{"compound": "Mo5Sn", "space_group": "Cmmm, #65", "method": "PBEsol", "volume of the unit cell (12 atoms) [Å³]": 192.3, "volume per atom [Å³]": 16.03}